DFT results

r²SCAN+rVV10 with HSE06 band edges gives AuCu3-type TmIn3(110) on cubic SiGe(110) (remark: this method failed a lab check: a barrier's change between two metals on one substrate; 4f levels left out) an electron barrier height of 0.81 eV and a hole barrier height of 0.19 eV.
r²SCAN+rVV10 with HSE06 band edges gives orthorhombic Co2Si(001) on orthorhombic K2S3(100) (remark: this method failed a lab check: a barrier's change between two metals on one substrate) an electron barrier height of 1.55 eV and a hole barrier height of 0.814 eV.
r²SCAN with HSE06 band edges predicts that CoAs/4H-SiC(0001) (remark: this method failed its lab check) has an electron barrier height of 1.38 eV and a hole barrier height of 1.76 eV.
r²SCAN with HSE06 band edges predicts that VNi2Ga/Si(100) (remark: this method failed its lab check) has an electron barrier height of 0.54 eV and a hole barrier height of 0.58 eV.
r²SCAN with HSE06 band edges predicts that Ca/CdTe(001) (remark: this method failed a lab check: a barrier's change between two contacts on one III–V crystal; this method failed a lab check: a barrier's change between two nitrides or other such compounds on Si or Ge) has an electron barrier height of -0.37 eV and a hole barrier height of 1.61 eV.
r²SCAN+rVV10 with HSE06 band edges predicts that tetragonal FePd(100) on cubic BAs(110) (remark: this method failed a lab check: a barrier's change between two metals on one substrate) has an electron barrier height of 1.19 eV and a hole barrier height of 0.57 eV.
r²SCAN+rVV10 with HSE06 band edges gives cubic Ca(110) on cubic SiGe(110) (remark: this method failed a lab check: a barrier's change between two metals on one substrate) an electron barrier height of 0.522 eV and a hole barrier height of 0.486 eV.
r²SCAN with HSE06 band edges gives RuGa/β-Ga2O3(100) (remark: this method failed its lab check) an electron barrier height of 0.01 eV and a hole barrier height of 4.17 eV.